Simulation summary

Calculations on orthorhombic Ag$_2$ZnSn [Cmmm] with BEEF-vdW yield a volume of the conventional unit cell (Z = 2) of 161.8 Å³.
With r2SCAN meta-GGA, we obtain for orthorhombic Gd$_4$C$_2$Br$_3$ [Pnma] a volume of the conventional unit cell (Z = 4) of 839.2 Å³.
With RPBE, we obtain for rock salt hafnium carbide [Fm$\bar{3}$m] a volume of the conventional unit cell of 102.0 Å³ and a number of formula units Z of 4.
Calculations on orthorhombic HgZnS$_2$ [Pna2$_1$] with DFT (PBEsol) yield a volume of the conventional unit cell (16 atoms) of 352.1 Å³ and a volume per atom of 22.01 Å³.
Calculations on La3Zn2Ge [Cmmm] with HSE06 hybrid DFT yield a volume of the conventional unit cell of 322.8 Å³, a number of atoms in the cell of 12 and a volume per atom of 26.90 Å³.
With SevenNet-0 (machine-learned potential), we obtain for trigonal Zn$_2$STe [P3m1] a volume of the conventional unit cell of 99.21 Å³ and a number of atoms in the cell of 4.
With SOGGA, we obtain for orthorhombic TiNbMnRu [Cmm2] a volume of the conventional unit cell (8 atoms) of 111.5 Å³ and a volume per atom of 13.94 Å³.
Calculations on orthorhombic Nb$_2$ZrO$_6$ [Immm] with SevenNet-0 (machine-learned potential) yield a volume of the conventional unit cell (18 atoms) of 195.4 Å³.
With DFT (PBE), we obtain for Cs2Mn4S5 [C2/m] a volume of the conventional unit cell of 577.5 Å³, a number of atoms in the cell of 22 and a volume per atom of 26.25 Å³.
Calculations on KU2Te6 [Immm] with MACE-MPA-0 (machine-learned potential) yield a volume of the conventional unit cell (18 atoms) of 614.6 Å³.
Calculations on rhombohedral TaNb$_2$CrN$_4$ [R3m] with BEEF-vdW yield a volume of the conventional unit cell (hexagonal axes) of 249.7 Å³, a number of atoms in the cell of 24 and a volume per atom of 10.40 Å³.
Calculations on orthorhombic MnUF$_7$ [Imma] with r2SCAN+U yield a volume of the conventional unit cell of 697.0 Å³ and a number of formula units Z of 4.
With r2SCAN meta-GGA, we obtain for LiNi2S2 [P-3m1] a volume of the conventional unit cell of 70.80 Å³ and a number of formula units Z of 1.
Calculations on BaIn2Te4 [I422] with r2SCAN meta-GGA yield a volume of the conventional unit cell of 540.5 Å³ and a number of formula units Z of 2.
With HSE06 hybrid DFT, we obtain for W2Mo5Co [Pmmm] a volume of the conventional unit cell (Z = 1) of 120.9 Å³.
With r2SCAN meta-GGA, we obtain for trigonal Zn$_3$SSe$_2$ [P3m1] a volume of the conventional unit cell (6 atoms) of 129.9 Å³.
Calculations on Sr2Ru4GaGeAs2 [Amm2] with r2SCAN+SOC yield a volume of the conventional unit cell (Z = 2) of 385.5 Å³ and a volume per atom of 19.27 Å³.
Calculations on Si [P6122] with LAK yield a volume of the conventional unit cell of 132.2 Å³ and a number of atoms in the cell of 6.
With r2SCAN+rVV10, we obtain for rhombohedral dysprosium formate [R3m] a volume of the conventional unit cell (hexagonal axes) of 361.5 Å³ and a number of formula units Z of 3.
With r2SCAN meta-GGA, we obtain for Rb2HfO3 [Cmcm] a volume of the conventional unit cell (24 atoms) of 463.7 Å³ and a volume per atom of 19.32 Å³.
With revTPSS, we obtain for tetragonal BaSr$_2$InO [P4/mmm] a volume of the conventional unit cell of 147.9 Å³, a number of formula units Z of 1 and a volume per atom of 29.59 Å³.
Calculations on Pt3GeS4 [Pmm2] with DFT (PBEsol) yield a volume of the conventional unit cell of 150.7 Å³ and a number of formula units Z of 1.
With TM, we obtain for tetragonal YAgAu$_2$ [P4/mmm] a volume of the conventional unit cell of 79.29 Å³ and a number of atoms in the cell of 4.
With r2SCAN+rVV10, we obtain for triclinic C$_4$H$_4$O$_2$ [P$\bar{1}$] a volume of the conventional unit cell of 191.6 Å³ and a number of formula units Z of 2.
Calculations on orthorhombic strontium selenite [Pnma] with DFT (PBE) yield a volume of the conventional unit cell of 321.4 Å³ and a number of atoms in the cell of 20.
With DFT-LDA, we obtain for rhombohedral ScYO$_3$ [R$\bar{3}$c] a volume of the conventional unit cell (hexagonal axes, Z = 6) of 401.8 Å³.
Calculations on orthorhombic SrBeAs$_2$ [Imm2] with r2SCAN meta-GGA yield a volume of the conventional unit cell (Z = 4) of 337.0 Å³.
With SevenNet-0 (machine-learned potential), we obtain for hexagonal LiGa$_2$ [P6/mmm] a volume of the conventional unit cell of 50.71 Å³ and a number of atoms in the cell of 3.
Calculations on hexagonal Nb$_2$V$_3$Al [P6$_3$/mmc] with DFT (PBEsol) yield a volume of the conventional unit cell (12 atoms) of 178.1 Å³.
With r2SCAN meta-GGA, we obtain for rhombohedral Hg$_6$TeO$_6$F$_6$ [R$\bar{3}$] a volume of the conventional unit cell (hexagonal axes) of 811.1 Å³ and a number of atoms in the cell of 57.
Calculations on CsYTi2O6 [P4/mmm] with r2SCAN+rVV10 yield a volume of the conventional unit cell (10 atoms) of 151.8 Å³.
Calculations on cubic PbVO3 [Pm-3m] with SevenNet-l3i5 (machine-learned potential) yield a volume of the conventional unit cell (Z = 1) of 60.86 Å³ and a volume per atom of 12.17 Å³.